First-principles data

Task: estimate the r2SCAN+rVV10 result for Sn₂SiO₄ [I4₁/amd].
Answer: volume of the unit cell 480.8 Å³ and number of atoms in the cell 28

Task: estimate the r2SCAN+rVV10 result for Sr₆Zn₂O [P2₁/c].
Answer: conventional cell volume (Z = 2) 606.2 Å³

Q: What does r²SCAN give for Zr₃InN [Pm3̄m]?
A: The volume of the conventional unit cell (5 atoms) is 91.65 Å³.

Task: estimate the PET-OMat-S+D3(BJ) (machine-learned potential) result for YAlSe₃ [Imma].
Answer: cell volume 457.4 Å³, number of atoms in the cell 20 and volume per atom 22.87 Å³

Task: estimate the GGA-PBEsol result for corundum-type rhodium sesquioxide.
Answer: volume of the conventional unit cell (hexagonal axes) 312.3 Å³ and number of formula units Z 6

Task: estimate the GGA-PBEsol result for ZrRuSi [P6̄2m].
Answer: cell volume V 140.3 Å³ and number of formula units Z 3

Task: estimate the r²SCAN result for Li₆Nb₂O₇ [P1̄].
Answer: unit cell volume 147.3 Å³ and number of atoms in the cell 15

Task: estimate the r²SCAN result for DyMg7 [Cmcm].
Answer: cell volume V 760.0 Å³ and number of formula units Z 4

Task: estimate the r²SCAN result for SrCu₂SbF₈ [P1̄].
Answer: cell volume (12 atoms) 167.6 Å³

Task: estimate the MACE-MPA-0 (machine-learned potential) result for YZnAsO [R3̄m].
Answer: cell volume (hexagonal axes, Z = 6) 430.7 Å³ and volume per atom 17.95 Å³

Q: What does r2SCAN+rVV10 give for MoCo2Cu [I4/mmm]?
A: The cell volume (8 atoms) is 92.16 Å³.

Task: estimate the r²SCAN result for Mn₄Pd₇Pt [P1̄].
Answer: unit cell volume (Z = 1) 178.8 Å³ and volume per atom 14.90 Å³

Q: What does r²SCAN give for CaThNi4 [P6/mmm]?
A: The unit cell volume (6 atoms) is 109.0 Å³.

Q: What does r²SCAN give for Ti₂Pd₉Pb [P4/mmm]?
A: The unit cell volume (Z = 1) is 185.4 Å³ and the volume per atom is 15.45 Å³.

Q: What does HSE give for La₄Zn₂Mg [R3̄m]?
A: The unit cell volume (hexagonal axes) is 635.1 Å³ and the number of formula units Z is 3.

Task: estimate the GGA-PBE result for TaMnSi [Ima2].
Answer: volume of the conventional unit cell (36 atoms) 494.6 Å³

Task: estimate the GGA-PBEsol result for half-Heusler HfIrBi [F4̄3m].
Answer: volume of the conventional unit cell 260.3 Å³ and number of atoms in the cell 12

Task: estimate the r2SCAN+U result for Na₃UF₇ [Cm].
Answer: volume of the unit cell (Z = 2) 334.2 Å³ and volume per atom 15.19 Å³

Q: What does GGA-PBEsol give for Hf12TiN7 [R-3]?
A: The cell volume V (hexagonal axes, Z = 3) is 871.8 Å³.

Task: estimate the MACE-MPA-0 (machine-learned potential) result for platinum(IV) oxide [Pa3̄].
Answer: unit cell volume (12 atoms) 125.1 Å³ and volume per atom 10.43 Å³

Q: What does r²SCAN give for Rb₄Cu₃MgF₁₂ [Im3̄]?
A: The volume of the unit cell is 552.0 Å³, the number of formula units Z is 2 and the volume per atom is 13.80 Å³.

Task: estimate the MACE-MPA-0 (machine-learned potential) result for In₂Al₅N₄As₃ [Cm] (remark: doubtful: it relaxed to a cell whose proportions differ from the given one's by over 8%).
Answer: unit cell volume (28 atoms) 455.3 Å³

Task: estimate the r2SCAN+rVV10 result for A15 Mo₃Ga.
Answer: unit cell volume 119.6 Å³ and number of formula units Z 2

Task: estimate the r²SCAN result for InGe₂ [P3̄m1].
Answer: conventional cell volume (78 atoms) 1926 Å³ and volume per atom 24.69 Å³